[MACE-MPA-0 (machine-learned potential)] Li3Si [No. 221]: volume of the conventional unit cell = 60.46 Å³, number of formula units Z = 1
[r2SCAN meta-GGA] Mn2P [Pnma]: volume of the conventional unit cell = 143.9 Å³, number of atoms in the cell = 12, volume per atom = 11.99 Å³